r²SCAN predicts that GaPdRhZn (space group F-43m) (remark: elastically unstable) has a single-crystal elastic constant C11 of 164 GPa, a single-crystal elastic constant C12 of 199 GPa and a single-crystal elastic constant C44 of 90.5 GPa.
r2SCAN+D3(BJ) gives a sheet of Se<sub>5</sub>V (space group Cmcm) (layer count 1) a cleavage energy of 0.33 J m⁻².
r2SCAN+rVV10 with HSE06 band edges gives yttrium disilicide (001) (I4<sub>1</sub>/amd)/iron(II) fluoride (001) (P4<sub>2</sub>/mnm) (remark: this method failed a lab check: a barrier's change between two metals on one substrate) a Schottky barrier to the conduction band of 2.08 eV and a Schottky barrier to the valence band of 1.63 eV.
r2SCAN+rVV10 gives Br<sub>6</sub>Na<sub>2</sub>Ru (space group P2<sub>1</sub>/c) a θ<sub>CW</sub> of 7.3 K.
PET-OMat-S (machine-learned potential) gives CGa<sub>3</sub>N<sub>2</sub>PSi (space group Pm) a bulk modulus of 135 GPa.
PBEsol0 predicts that Bi<sub>3</sub>S<sub>3</sub>ScTe<sub>3</sub> (space group Pm) has a calculated minimum vertical band gap of 2.148 eV.
r2SCAN+rVV10 predicts that C8H7BrO (space group Cc) has a hole effective mass along a direction 13° from [10−1] of 20 m_0 and a hole effective mass at 30° from the normal to the ab plane of 33 m_0.
AM05 gives CrPd<sub>2</sub> (space group Fmmm) a magnetic moment of 0.00 μ_B/atom.
r²SCAN predicts that trigonal magnesium antimonide (+0.5% uniaxial strain parallel to [0001]) has a mean transverse strain ε<sub>trans</sub> of -0.086 %.
SevenNet-0 (machine-learned potential) gives Br<sub>4</sub>F<sub>4</sub>K<sub>3</sub>Rb (space group Amm2) a highest phonon frequency at q = 0 for the cell used in the calculation of 303.9 cm⁻¹ and a ΔE<sub>mix</sub> vs. I4/mmm KBrF and I4/mmm RbBrF of 3.061 meV/atom.
PET-MAD-S 1.6 (machine-learned potential) gives ordered Hf<sub>0.5</sub>Zr<sub>0.5</sub>In<sub>3</sub> (space group I4mm) a ΔE vs. P4/nmm order of -0.149 meV/atom.
r²SCAN predicts that Cu<sub>2</sub>S<sub>5</sub>Sr<sub>2</sub>Zr (space group C2/m) (300 K) has a percentage ratio of third-order to harmonic forces under classical thermal sampling of 22, a Γ<sub>4ph</sub> as a percentage of Γ<sub>total</sub> for heat-carrying phonons of 14 and a tunnelling contribution as a percentage of thermal conductivity of 12.